Simulation summary

Y2FeIr2 (space group Immm) | r2SCAN | ρ × λ (worst axis): 28.0 ×10⁻¹⁶ Ω m²
Fm-3m Au(111) on Cmc21 Si2N2O(010) | r²SCAN+rVV10 (remark: this method failed a lab check: work of separation) | ideal work of separation: 1.23 J m⁻²
Y6BiAs2Se3 (space group C2/m) | r²SCAN+rVV10 | Fermi-level density of states: 0.34 per eV per atom
Sr2GeO4 (space group Fddd), interstitial O | DD-RSH-CAM | transition level ε(1-/2-) measured from the VBM: 5.31 eV | transition level ε(1-/2-) measured down from the CBM: 2.00 eV
K3In3RuO8 (space group R-3m) | r2SCAN | total magnetic moment per atom: 0.13 Bohr magnetons per atom
AlVMoO7 (space group Pnma) | r2SCAN | maximum polar LO phonon wavenumber: 1093 cm⁻¹
fresnoite (Ba2TiSi2O8) | HSE06 | calculated smallest direct gap: 5.93 eV | calculated band gap including spin-orbit coupling: 5.85 eV
Ba2LaAlS5 (space group Cmc21), at 300 K | r²SCAN+rVV10 | lattice thermal conductivity along the a axis: 3.9 W/(m K) | lattice contribution to the b-axis thermal conductivity: 1.2 W/(m K) | κ_ph ∥ c: 1.6 W/(m K)
CsBeUS4 (space group P21/m) | r²SCAN+rVV10 | ΔE to next VB (same spin): 0.09 eV
amorphous Ge0.05Sb0.33Te0.62 | r²SCAN+rVV10 (remark: a learned potential made the glass) | volumetric mass density: 5.80 g/cc
HfC(001)–TiAl(101) interface | r²SCAN+rVV10 | ideal work of separation: 2.57 J m⁻² | work of adhesion (capped at twice the metal surface energy): 2.57 J m⁻² | equilibrium contact angle: 75 deg | separation between the metal and substrate slabs: 1.79 Å
AgInGeTe4 (space group I-4) | HSE06 with spin–orbit coupling | undoped conductivity σ along lattice vector a divided by scattering time τ at 600 K: 8.6e-05 ×10¹⁸ per Ω m s | undoped conductivity σ along lattice vector a divided by scattering time τ at 900 K: 0.0065 ×10¹⁸ per Ω m s | intrinsic σ/τ along c at 600 K: 9.5e-05 ×10¹⁸ per Ω m s | intrinsic σ/τ along c at 900 K: 0.0070 ×10¹⁸ per Ω m s
NiIr (space group R-3m) | r2SCAN | mean Bader charge on nickel atoms: 0.14 e | mean Bader charge on iridium atoms: -0.14 e
Cu2HgSnS4 (space group I-42m), +1.5% biaxial strain in the (001) plane, other dimensions held | r2SCAN | wavenumber of the lowest-lying optical phonon at the Brillouin zone centre (negative if imaginary): 45.87 cm⁻¹
Pt12Al3Sb (space group P4/mmm) | r2SCAN | Pt–Al nearest-neighbor distance: 2.71 Å | distance between nearest platinum atoms: 2.74 Å | Pt–Sb nearest-neighbor distance: 2.77 Å
HfSnTe3 (space group Pnma) | r²SCAN+rVV10 | number of electrons in occupied 5d states per Hf atom: 2.8 | number of electrons in occupied 5s states per Sn atom: 1.9 | occupied Sn 5s band centre relative to the VBM: -6.04 eV | number of electrons in occupied 5p states per Sn atom: 2.0 | number of electrons in occupied 5s states per Te atom: 1.8 | occupied Te 5s band centre relative to the VBM: -11.14 eV